We ran r2SCAN+rVV10 on Ca3GeBr8 (R-3m) and found that its average electron effective mass is 0.70 mₑ.
When OCl2 (I41/amd) (at 0.5 GPa) is calculated with r2SCAN+D3(BJ), the average electron effective mass is 0.76 mₑ.
When C6H5CuOS (No. 19) is calculated with r2SCAN+rVV10, the average electron effective mass is 1.20 mₑ.
When PdGeS3 (No. 36) is calculated with r2SCAN+rVV10, the average electron effective mass is 1.50 mₑ.
When Bi2SO6 (Ccce) is calculated with r2SCAN meta-GGA (remark: doubtful), the average electron effective mass is 0.62 mₑ.
When C12H12Ag2N8Zn (No. 114) is calculated with r2SCAN+rVV10, the average electron effective mass is 4.30 mₑ.
We ran r2SCAN meta-GGA on Cs2Ag2HfSe4 (C222) and found that its average electron effective mass is 0.35 mₑ.
We ran HSE06 hybrid DFT on Ba3As2S8 (No. 164) (biaxially strained by +1.5% in the (0001) plane, cell otherwise fixed) and found that its average electron effective mass is 0.43 mₑ.
We ran r2SCAN meta-GGA on Rb2NaZrOF5 (No. 107) (remark: doubtful) and found that its average electron effective mass is 6.04 mₑ.
When In2Ga2AlAs2Sb3 (Cm) is calculated with r2SCAN meta-GGA, the average electron effective mass is 0.04 mₑ.
When bismuth iridium oxide (Bi3IrO7) (No. 2) is calculated with HSE06 hybrid DFT, the average electron effective mass is 0.46 mₑ.
When strontium chromium oxide (SrCr2O7) (No. 137) is calculated with r2SCAN meta-GGA, the average electron effective mass is 11.00 mₑ.
We ran DFT-LDA on Sr2CuO2Cl (R-3m) (remark: doubtful) and found that its average electron effective mass is 0.64 mₑ.
When C18H19NO2 (No. 2) is calculated with r2SCAN+rVV10, the average electron effective mass is 14.00 mₑ.
When sodium yttrium scandium telluride (Na2YScTe4) (No. 10) is calculated with r2SCAN+rVV10, the average electron effective mass is 0.65 mₑ.
When tungsten manganese phosphide (WMn2P12) (No. 15) is calculated with r2SCAN meta-GGA, the average electron effective mass is 0.76 mₑ.